First-principles data

Calculations on rhombohedral barium titanate (R3m) with WC yield a volume of the conventional unit cell (hexagonal axes, 15 atoms) of 191.7 Å³.
With rigid-ion Morse (force field), we obtain for orthorhombic strontium titanate (Amm2) (remark: doubtful) a unit-cell volume of 120.7 Å³, a number of formula units Z of 2 and a volume per atom of 12.07 Å³.